1. KNi4F12 [R3]: r2SCAN+U unit-cell volume (hexagonal axes) 742.6 Å³, number of formula units Z 3
2. wurtzite gallium(III) phosphide [P63mc]: PET-MAD-S 1.6 (machine-learned potential) volume of the conventional unit cell (4 atoms) 80.95 Å³, volume per atom 20.24 Å³
3. BaGe7P12 [R-3]: r²SCAN unit cell volume (hexagonal axes, Z = 3) 1311 Å³
4. B11 ZrAg: RPBE unit cell volume (Z = 2) 83.50 Å³